DFT results

Cu2ZrTeSeS (C2/m) by r²SCAN shifted to the HSE06 gap => calculated absorption onset energy minus bandgap 0.33 eV, optical absorption edge at 10 μm⁻¹ (direct transitions only) 1.92 eV, 589 nm absorption coefficient due to k-conserving transitions 13 per μm, η_max of an ideal 0.5 μm thick solar cell (direct transitions only) 18.5 %
CaYAgTeSe2 (Cmcm) by r²SCAN+rVV10 shifted to the HSE06 gap => calculated absorption onset energy minus bandgap 0.90 eV, optical absorption edge at 10 μm⁻¹ (direct transitions only) 2.95 eV, 589 nm absorption coefficient due to k-conserving transitions 0.86 per μm, η_max of an ideal 0.5 μm thick solar cell (direct transitions only) 16.3 %